{"formula": "VRh3(100) (Pm-3m)/NdSF(001) (P4/nmm) interface", "xc": "r2SCAN+rVV10", "shortest interfacial contact distance [Å]": 2.38, "interfacial dipole energy [eV]": 0.207}
{"formula": "CuAl2(101) (I4/mcm)/Cu2CdSiS4(010) (Pmn21) interface", "xc": "r2SCAN+rVV10", "shortest interfacial contact distance [Å]": 2.35, "interfacial dipole energy [eV]": 0.28}
{"formula": "Fd-3m C(100) on Cmcm Sr3Sn2O7(100)", "xc": "r2SCAN+rVV10", "shortest interfacial contact distance [Å]": 1.25}
{"formula": "Pm-3m Ni3Si(110) on Amm2 KNbO3(010)", "xc": "r2SCAN+rVV10", "shortest interfacial contact distance [Å]": 1.83, "interfacial dipole energy [eV]": 0.26}
{"formula": "P42/mnm IrO2(110) on Fddd SrN6(011)", "xc": "r2SCAN+rVV10", "shortest interfacial contact distance [Å]": 2.05, "interfacial dipole energy [eV]": 0.56}
{"formula": "CuAlTe2(001) (I-42d)/GaSb(100) (F-43m) interface, lattice match 2", "xc": "r2SCAN+rVV10", "shortest interfacial contact distance [Å]": 2.52}
{"formula": "YNi2(111) (Fd-3m)/GeO2(101) (P42/mnm) interface", "xc": "r2SCAN+rVV10", "shortest interfacial contact distance [Å]": 1.91}
{"formula": "TaC(100) (Fm-3m)/CaCN2(01-12) (R-3m) interface", "xc": "r2SCAN+rVV10", "shortest interfacial contact distance [Å]": 2.35, "interfacial dipole energy [eV]": 0.93}
{"formula": "TaAs(001) (I41md)/W5Si3(100) (I4/mcm) interface", "xc": "r2SCAN+rVV10", "shortest interfacial contact distance [Å]": 2.61}
{"formula": "P21/m ZrTe3(001) on R-3m B(11-20)", "xc": "r2SCAN+rVV10", "shortest interfacial contact distance [Å]": 2.25, "interfacial dipole energy [eV]": 0.83}
{"formula": "TiC(100) (Fm-3m)/BN(110) (F-43m) interface", "xc": "r2SCAN+rVV10", "shortest interfacial contact distance [Å]": 3.03, "interfacial dipole energy [eV]": 0.0722}
{"formula": "YNi2(111) (Fd-3m)/MoS2(0001) (P63/mmc) interface", "xc": "r2SCAN+rVV10", "shortest interfacial contact distance [Å]": 2.14}
{"formula": "CoPt(001) (P4/mmm)/MgCN2(01-12) (R-3m) interface", "xc": "r2SCAN+rVV10", "shortest interfacial contact distance [Å]": 2.05, "interfacial dipole energy [eV]": 1.06}
{"formula": "LiTl(111) (Pm-3m)/ZrO2(111) (Fm-3m) interface", "xc": "r2SCAN+rVV10", "shortest interfacial contact distance [Å]": 1.83, "interfacial dipole energy [eV]": -0.08}
{"formula": "TbMg(100) (Pm-3m)/Y3GaO6(110) (Cmc21) interface", "xc": "r2SCAN+rVV10", "shortest interfacial contact distance [Å]": 2.05, "interfacial dipole energy [eV]": 0.78}
{"formula": "IrSi(101) (Pnma)/AlInN2(010) (Pmc21) [wurtzite (10-10)] interface", "xc": "r2SCAN+rVV10", "shortest interfacial contact distance [Å]": 1.81, "interfacial dipole energy [eV]": 1.47}
{"formula": "Au(110) (Fm-3m)/Ba2MgWO6(110) (Fm-3m) interface, lattice match 3", "xc": "r2SCAN+rVV10", "shortest interfacial contact distance [Å]": 2.13, "interfacial dipole energy [eV]": 0.571}
{"formula": "Sr(10-10) (P63/mmc)/GaN(10-10) (P63mc) interface", "xc": "r2SCAN+rVV10", "shortest interfacial contact distance [Å]": 2.42, "interfacial dipole energy [eV]": -1.84}
{"formula": "Sr2In2O5(100) (Ima2)/PbTiO3(110) (Pm-3m) interface", "xc": "r2SCAN+rVV10", "shortest interfacial contact distance [Å]": 1.92}
{"formula": "Nb(111) (Im-3m)/HfO2(111) (Fm-3m) interface", "xc": "r2SCAN+rVV10", "shortest interfacial contact distance [Å]": 2.06, "interfacial dipole energy [eV]": 0.14}
{"formula": "Ti2InN(0001) (P63/mmc)/KLuS2(0001) (R-3m) interface", "xc": "r2SCAN+rVV10", "shortest interfacial contact distance [Å]": 3.59, "interfacial dipole energy [eV]": 2.93}
{"formula": "P63/mmc Hf(10-10) on Pca21 ZrO2(100)", "xc": "r2SCAN+rVV10", "shortest interfacial contact distance [Å]": 2.10, "interfacial dipole energy [eV]": -0.29}
{"formula": "PtSi(101) (Pnma)/MgWO4(010) (P2/c) interface", "xc": "r2SCAN+rVV10", "shortest interfacial contact distance [Å]": 1.79, "interfacial dipole energy [eV]": 1.30}
{"formula": "PtSb(10-10) (P63/mmc)/SrO(100) (Fm-3m) interface", "xc": "r2SCAN+rVV10", "shortest interfacial contact distance [Å]": 2.03, "interfacial dipole energy [eV]": 1.70}